Calculated properties

r2SCAN+U predicts that CoFeVO5 (Pnma) has a conventional cell volume of 383.4 Å³ and a number of formula units Z of 4.

HSE predicts that ZrTiIr2Sb2 (P-4m2, #115) has a conventional cell volume of 119.7 Å³ and a number of formula units Z of 1.